First-principles data

Formula & Space group & Theory & Conventional cell volume (16 atoms) [Å³] & Volume per atom [Å³] \\
\hline
In3 Ru1 & P4$_2$/mnm, tetragonal & PET-OMAD-S (machine-learned potential) & 352.1 & 22.01 \\